First-principles data

Crystal; Space group; System; Functional; Remark; Work function [eV]
UNiAs2; P4/nmm; (112) surface; r2SCAN; -; 4.00
praseodymium aluminum nitride Pr3AlN; Pm-3m; (111) slab, outermost layer half a plane of N, subsurface Pr3Al; r2SCAN+rVV10; -; 3.55
barium silver germanide BaAg2Ge2; I4/mmm; (101) slab, outermost layer half a plane of Ba, subsurface Ag; r2SCAN; -; 2.35
platinum lead selenide Pt3Pb2Se2; Cmcm; (110) slab, outermost layer Se, subsurface Pb; r2SCAN; -; 4.29
SrMg2Pt; Cmcm; (001) surface, 4.1 Å film; HSE06; -; 3.13
CGe4Sn3(11-20) slab; P3m1; 6.1 Å slab; r2SCAN; -; 4.40
La-Rh-Bi compound LaRh2Bi2; P2_1/m; (001) slab, outermost layer La, subsurface Bi; r2SCAN; -; 2.20
scandium niobium sulfide Sc4NbS8; R-3m; (0001) slab; r2SCAN; -; 4.11
ScGe2 (scandium digermanide); Cmcm; (100) slab, 5.8 Å slab; BEEF-vdW; -; 4.16
C14 zirconium dialuminide(11-22) slab; -; -; r2SCAN; -; 4.05
La-Au-Al compound LaAuAl; Imm2; (100) slab, 4.6 Å slab; r2SCAN; -; 3.37
GeNRhSr(100) slab; P4/nmm; outermost layer GeNRhSr, subsurface GeNRhSr; r2SCAN; -; 3.49
calcium copper phosphide CaCuP2; -; film, in (100) orientation,, thickness ≈ 10 Å, indices referred to the ordered cell; PBEsol; -; 3.89
CaNiIn3; Pnma; (001) surface, no spin; r2SCAN; -; 2.66
Na-Ba-Hg compound NaBaHg6; P-6m2; (11-20) slab; r2SCAN; -; 3.33
GeIn4S3(001) slab; I4/mmm; outermost layer In2GeS, subsurface In2S2; r2SCAN; -; 4.09
cesium tantalum iodide Cs2TaI6; Fm-3m; (111) slab, 6.6 Å slab; r2SCAN; -; 3.80
Sc3AsTe2; C2/m; (10-1) surface; r2SCAN; -; 3.42
tantalum gallium nitride Ta4Ga2N; Pbam; (120) slab; r2SCAN+rVV10; -; 4.47
CrRuIrGa; -; (110) film, about 10 Å thick; PBEsol; not the ground state; 4.87
zirconium sulfide Zr2S; Pnnm; (010) slab; PBEsol; -; 3.60
ScAg8; I4/mmm; (110) surface, 18.3 Å film; HSE06; -; 4.07
zirconium gallium carbide Zr3GaC; Cmcm; (150) slab; r2SCAN; -; 3.50
SrPtZn; -; (10-10) film, about 12 Å thick (on the ordered crystal's own axes), with Ba for the outermost Sr; HSE06; -; 1.94